DFT (r2SCAN) predicts that La$_{4}$Au$_{9}$Al$_{13}$ in P$\bar{6}$m2 has a mean Bader charge (La) of 1.56 e, a mean Bader charge (Au) of -2.95 e and a mean Bader charge (Al) of 1.56 e.
r²SCAN+U predicts that CoTiTaO6 in P42nm has a mean Bader charge (Co) of 1.60 e, a mean Bader charge (Ti) of 2.42 e, a mean Bader charge (Ta) of 3.05 e and a mean Bader charge (O) of -1.18 e.
DFT (r2SCAN) predicts that Cu$_{2}$FeSiS$_{4}$ in I$\bar{4}$2m has a mean Bader charge (Cu) of 0.55 e, a mean Bader charge (Fe) of 1.06 e, a mean Bader charge (Si) of 2.60 e and a mean Bader charge (S) of -1.19 e.
DFT (r2SCAN) gives V$_{2}$MoSn in P4/mmm a mean Bader charge (V) of 0.59 e, a mean Bader charge (Mo) of -0.51 e and a mean Bader charge (Sn) of -0.66 e.
DFT (r2SCAN) gives MgBeSi2As4 in I-4 a mean Bader charge (Mg) of 1.59 e, a mean Bader charge (Be) of 1.57 e, a mean Bader charge (Si) of 1.29 e and a mean Bader charge (As) of -1.44 e.
r²SCAN+rVV10 gives NH$_{4}$La(C$_{2}$O$_{4}$)$_{2}$ in P2$_{1}$/c a mean Bader charge (N) of -1.17 e, a mean Bader charge (H) of 0.50 e, a mean Bader charge (La) of 2.31 e, a mean Bader charge (C) of 1.74 e and a mean Bader charge (O) of -1.26 e.
DFT (r2SCAN) predicts that ScHfZrIn in P4/nmm has a mean Bader charge (Sc) of 1.08 e, a mean Bader charge (Hf) of 0.36 e, a mean Bader charge (Zr) of 0.09 e and a mean Bader charge (In) of -1.52 e.
DFT (r2SCAN) gives Ba$_{3}$Si$_{6}$O$_{12}$N$_{2}$ in P$\bar{3}$ a mean Bader charge (Ba) of 1.67 e, a mean Bader charge (Si) of 3.29 e, a mean Bader charge (O) of -1.66 e and a mean Bader charge (N) of -2.41 e.
r²SCAN+U predicts that NiGeSbO6 in P-31c has a mean Bader charge (Ni) of 1.46 e, a mean Bader charge (Ge) of 2.53 e, a mean Bader charge (Sb) of 3.05 e and a mean Bader charge (O) of -1.17 e.
r²SCAN+rVV10 predicts that Ca$_{4}$Cu$_{3}$Sb$_{8}$ in P$\bar{4}$m2 has a mean Bader charge (Ca) of 1.39 e, a mean Bader charge (Cu) of -0.20 e and a mean Bader charge (Sb) of -0.62 e.
DFT (r2SCAN) predicts that Y$_{2}$Pt$_{3}$Al in P6$_{3}$/mmc has a mean Bader charge (Y) of 1.71 e, a mean Bader charge (Pt) of -1.68 e and a mean Bader charge (Al) of 1.62 e.
DFT (r2SCAN) predicts that CsLu$_{2}$F$_{7}$ in Cmmm has a mean Bader charge (Cs) of 0.94 e, a mean Bader charge (Lu) of 2.37 e and a mean Bader charge (F) of -0.81 e.
DFT (r2SCAN) predicts that La$_{3}$Cu$_{2}$Zn$_{3}$ in Cmcm has a mean Bader charge (La) of 1.20 e, a mean Bader charge (Cu) of -0.77 e and a mean Bader charge (Zn) of -0.69 e.
DFT (r2SCAN) gives Pd$_{5}$Al$_{3}$ in Pbam a mean Bader charge (Pd) of -1.12 e and a mean Bader charge (Al) of 1.86 e.
DFT (r2SCAN) predicts that Nb$_{2}$RhAu in P4/mmm has a mean Bader charge (Nb) of 0.99 e, a mean Bader charge (Rh) of -1.03 e and a mean Bader charge (Au) of -0.94 e.
DFT (r2SCAN) predicts that Na$_{2}$MgHfS$_{4}$ in P2/m has a mean Bader charge (Na) of 0.86 e, a mean Bader charge (Mg) of 1.71 e, a mean Bader charge (Hf) of 2.29 e and a mean Bader charge (S) of -1.43 e.
DFT (r2SCAN) gives Ce6O5N in C2/m a mean Bader charge (Ce) of 1.51 e, a mean Bader charge (O) of -1.45 e and a mean Bader charge (N) of -1.84 e.
DFT (r2SCAN) predicts that Ti6Co5Rh in Immm has a mean Bader charge (Ti) of 1.34 e, a mean Bader charge (Co) of -1.24 e and a mean Bader charge (Rh) of -1.83 e.
r²SCAN+rVV10 predicts that La$_{4}$AgTe$_{2}$Se in P2/m has a mean Bader charge (Ag) of -1.63 e, a mean Bader charge (La) of 1.50 e, a mean Bader charge (Te) of -1.42 e and a mean Bader charge (Se) of -1.52 e.
r²SCAN+rVV10 gives C$_{15}$H$_{16}$INORu in P$\bar{1}$ a mean Bader charge (N) of -1.29 e, a mean Bader charge (H) of 0.06 e, a mean Bader charge (Ru) of 0.83 e, a mean Bader charge (C) of 0.08 e, a mean Bader charge (O) of -1.23 e and a mean Bader charge (I) of -0.48 e.
DFT (r2SCAN) gives Y$_{6}$CSe$_{3}$S$_{2}$ in C2/m a mean Bader charge (Y) of 1.74 e, a mean Bader charge (C) of -2.49 e, a mean Bader charge (Se) of -1.51 e and a mean Bader charge (S) of -1.71 e.
DFT (r2SCAN) predicts that Zn$_{2}$Ge$_{2}$AsP$_{3}$ in C2 has a mean Bader charge (Zn) of 0.64 e, a mean Bader charge (Ge) of 0.71 e, a mean Bader charge (As) of -0.55 e and a mean Bader charge (P) of -0.71 e.
DFT (r2SCAN) predicts that SrNi$_{4}$Al$_{8}$ in I4/mmm has a mean Bader charge (Sr) of 1.17 e, a mean Bader charge (Ni) of -1.88 e and a mean Bader charge (Al) of 0.79 e.
r²SCAN+rVV10 predicts that BaAgTe$_{2}$S$_{4}$ in I$\bar{4}$2m has a mean Bader charge (Ag) of 0.43 e, a mean Bader charge (Ba) of 1.50 e, a mean Bader charge (Te) of 0.68 e and a mean Bader charge (S) of -0.82 e.